DFT results

Crystal & Space group & System & Theory & Remark & Result \\
\hline
tetragonal IrTa$_{4}$(100) surface & I4/m, #87 & d$_{slab}$ = 3.6 Å & BEEF-vdW & doubtful & density of states within about 0.2 eV of the Fermi energy 0.959 states/eV per atom \\
Nb3CoAl3Ge2 & P-62m & - & WC & - & density of states within about 0.2 eV of the Fermi energy 0.428 states/eV per atom \\
Fe4CoPt3 & I4/mmm & (100) surface, 5.6 Å film & HISS & doubtful: the cells may be in different spin or electronic states, so their differences needn't come from the stated change & density of states within about 0.2 eV of the Fermi energy 0.240 states/eV per atom; DOS spin polarization near E$_{F}$ -5.19 %; maximum local spin moment 3.612 μ_B \\
hexagonal BiSnNa & P6$_{3}$mc, #186 & - & WC & - & density of states within about 0.2 eV of the Fermi energy 0.135 states/eV per atom \\
Mg3La3AuIn2 & P-62m & (10-10) surface, 6.6 Å film & GGA-PBEsol & doubtful & density of states within about 0.2 eV of the Fermi energy 1.346 states/eV per atom \\
tetragonal PbAlBa$_{2}$S$_{6}$ & P4/mmm, #123 & - & BLYP & - & density of states within about 0.2 eV of the Fermi energy 0.811 states/eV per atom \\
tetragonal RuS$_{2}$ & P4$_{2}$/mnm, #136 & - & LDA & - & density of states within about 0.2 eV of the Fermi energy 0.369 states/eV per atom \\
V2PdAu & P4/mmm & - & MS1 & - & density of states within about 0.2 eV of the Fermi energy 0.991 states/eV per atom; avg. Fermi velocity v$_{F}$ 3.041 10⁵ m/s \\
hexagonal Zn$_{6}$ZrSc & P$\bar{6}$m2, #187 & constrained to the YZrZn$_{6}$ lattice & HSE & - & density of states within about 0.2 eV of the Fermi energy 0.383 states/eV per atom \\
tetragonal GaTi$_{4}$Ge & P4/mmm, #123 & constrained to the V$_{4}$GaGe lattice & SCAN+rVV10 & - & density of states within about 0.2 eV of the Fermi energy 0.617 states/eV per atom \\